Computed values

When LaMnFeGe₂ [I4̄m2, no. 119] is calculated with DFT (r2SCAN), the maximum on-site magnetic moment is 3.55 μ_B, the saturation magnetisation μ_0M_s is 0.00 T, the unsigned degree of spin polarisation at EF is 0.0 % and the FM stabilisation energy against the most favourable competing order is -60 meV per magnetic atom.

We ran DFT-LDA on LiTaMoO₆ [P2₁/c, no. 14] and found that its volume is 10 A^3/atom.

We ran r2SCAN+rVV10 on K₂SnO₂ [P2₁2₁2₁, no. 19] and found that its density is 3.60 g cm⁻³, its energy relative to the most stable decomposition products is -11 meV/atom and its cohesive energy per atom is 3.80 eV/atom.

We ran hybrid DFT (HSE06) on CuNbO3 [C2/m] and found that its net magnetic moment μ is 0.0 μ_B/atom.

When ordered Sc₀.₅In₀.₅N [P4̄m2, no. 115] (uniaxial [001] strain of +2.4%) is calculated with DFT (PBEsol), the lowest zone-center optical phonon frequency (negative if imaginary) is 154.9 cm-1, the directionally averaged lattice thermal conductivity κL at 300 K is 54.59 W/mK, the lattice thermal conductivity perpendicular to the c axis at 300 K is 63.86 W/mK, the c-axis lattice thermal conductivity at 300 K is 36.05 W/mK and the isotopically pure lattice thermal conductivity κ_pure at 300 K, averaged over x, y and z is 54.86 W/mK.

We ran DFT (r2SCAN) on Sr3Pd3GeP2 [P-62m] and found that its formation enthalpy is -1.0 eV/atom.

When sodium azide (NaN₃) [R3̄m, no. 166] is calculated with DFT (r2SCAN), the formation enthalpy is -0.1 eV/atom. Experimentally, it has a formation enthalpy of 5.186 kcal/mol, or 0.05622 eV/atom.

We ran DFT (r2SCAN) on Bi₂MgI₂ [R3̄m, no. 166] and found that its formation enthalpy is -0.7 eV/atom.

We ran DFT (PBEsol) on beta-tin (at a pressure of 1 GPa) and found that its lowest zone-center optical phonon frequency (negative if imaginary) is 45.52 cm-1.

We ran HSEsol on KMgTlSb₂ [I4̄m2, no. 119] and found that its net magnetic moment μ is 0.0 μ_B/atom.

We ran DFT (r2SCAN) on lithium metaborate (LiBO₂) [I4̄2d, no. 122] (gap: HSE06, wavelength: 589, thickness: 500) and found that its computed Kane energy at the minimum direct band gap is 0.00 eV.

We ran r2SCAN+rVV10 on YGa₂ [P6/mmm, no. 191] and found that its density is 6.14 g cm⁻³, its energy relative to the most stable decomposition products is -63 meV/atom, its cohesive energy per atom is 4.26 eV/atom and its DOS(EF) is 0.36 per eV per atom.

When SrPtZn [Pnma, no. 62] is calculated with DFT (r2SCAN), the photon-energy span of the hyperbolic band is 0.00 eV, the C* (CIE L*C*h) is 10, the L* is 79, the color coordinate a* is -7, the color coordinate b* is 7 and the lowest of the three principal plasma energies is 3.74 eV.

When Zr₄PtPd₃Si₃Ge [Pm, no. 6] is calculated with DFT (PBE), the density is 8.540 g cm⁻³, the average nearest-neighbor distance is 2.595 Å, the a is 6.667 Å, the unit-cell parameter b is 3.935 Å, the cell length c is 7.680 Å and the ∠(a, c) of the conventional cell is 90.19 deg.

When a sheet of gallium(II) telluride (GaTe) is calculated with vdW-DF-cx, the mean 2D Young's modulus is 55.16 N/m.

We ran DFT (r2SCAN) on YRu₂P₂ [I4/mmm, no. 139] and found that its net magnetic moment μ is 0.0 μ_B/atom.